Calculated properties

We ran r²SCAN with HSE06 band edges on a Ta₅Si₃/Si(111) Schottky junction, with Ga segregation (remark: this method failed its lab check) and found that its electron barrier is 0.45 eV and its hole barrier is 0.67 eV. When trigonal Mg₂Hg₃ZnS₆ (space group P3m1, No. 156) (at the lattice parameters of Cd₂Hg₃ZnS₆) is calculated with B1WC, the theoretical smallest direct gap is 1.414 eV. When tetragonal Pd₂PtGa (space group P4/mbm, No. 127) is calculated with r²SCAN, the electrons per atom (filled shells, Pd 4d) is 9.3, the band centre from the Fermi level (filled shells, Pd 4d) is -2.82 eV, the electrons per atom (filled shells, Pt 5d) is 9.0, the band centre from the Fermi level (filled shells, Pt 5d) is -2.91 eV, the electrons per atom (filled shells, Ga 4s) is 1.2 and the band centre from the Fermi level (filled shells, Ga 4s) is -6.94 eV. When trigonal Ti₃VS₃Se₅ (space group P3m1, No. 156) (uniaxially strained by -1.5% along [11̄00]) is calculated with HSE06+D3(BJ), the magnetic moment is 0.09 μB per atom.